First-principles data

We ran r2SCAN on a neutral N vacancy in Ta5Si3N in P63/mcm (N-rich) and found that its defect formation enthalpy ΔHf is 1.71 eV.
We ran r2SCAN with spin–orbit coupling on electrons as charge carriers in BiAs₂S₄ in #1 (remark: The undoped crystal's own electrons and holes change the coefficient by 10 μV/K or more up to 10¹⁸ per cm³ at 900 K, and the second set's often at heavier doping and lower temperature too. Those values hang on the gap, and on giving electrons and holes the same relaxation time. r2SCAN usually makes a gap too narrow. HSE06 gives these bands a gap of 1.36 eV) and found that its thermoelectric power at 600 K and a carrier density of 1e+18 cm⁻³ is -632 μV K⁻¹, its thermoelectric power at 600 K and a carrier density of 1e+19 cm⁻³ is -434 μV K⁻¹, its thermoelectric power at 600 K and a carrier density of 1e+20 cm⁻³ is -241 μV K⁻¹ and its thermoelectric power at 600 K and a carrier density of 1e+21 cm⁻³ is -80 μV K⁻¹.
When the P2₁/c La₂Si₂O₇ (011)/R3c BiAlO₃ (112̄0) interface is calculated with r2SCAN+rVV10, the d_min (film–substrate) is 2.11 Å.
We ran r2SCAN+rVV10 with HSE06 band edges on Fm3̄m Ag (110)/C2/m ZnV₂O₆ (001) (remark: this method failed a lab check: a barrier's change between two metals on one substrate) and found that its n-type Schottky barrier height is 0.60 eV and its p-type Schottky barrier height is 2.98 eV.
When Sr₄In₆O₁₂Te in #217 is calculated with PBEsol, the electron band mass is 0.40 m_e.
When stannite-type Cu₂HgSnTe₄ is calculated with r2SCAN+rVV10, the thermal pressure coefficient along the a axis at room temperature is 1.5 MPa/K, the b-axis thermal pressure coefficient at room temperature is 1.5 MPa/K and the compressive thermal stress along c per unit temperature rise in a fixed cell at room temperature is 1.4 MPa/K.
We ran r2SCAN+rVV10 with HSE06 band edges on a substitutional P impurity at the Se site in γ-GaSe in #160 (site 3a at 0 0 0.48) and found that its charge-state transition level (-/0) referenced to the VBM is 0.06 eV and its charge-state transition level (-/0) under the CBM is 1.78 eV.
When Cs₂UBr₂Cl₄ in #139 is calculated with r2SCAN+U shifted to the HSE06 gap, the refractive index n (λ → ∞) is 1.71, the high-frequency dielectric constant is 2.92, the RI at 589 nm is 1.74, the long-wavelength refractive-index anisotropy is 0.015, the Δn(589 nm) is 0.018 and the V-number is 35.
We ran PBEsol on ordered Cs₀.₅K₀.₅F in #166 and found that its static dielectric constant is 8.2.
We ran OFR2 on a neutral Rh vacancy (4-fold site) in Mg₄Rh₇As₆ in #229 (34-atom cell) and found that its density of electronic states g(E) within roughly 0.4 eV on either side of the Fermi level is 0.362 states/eV per atom.
When K3LiIrO4 in C2/c is calculated with r2SCAN (remark: without LO-TO splitting), the highest-frequency Γ mode without LO–TO splitting is 711 cm^-1.
We ran r2SCAN on V₄GaC₂S in #187 and found that its calculated band gap is 0.00 eV.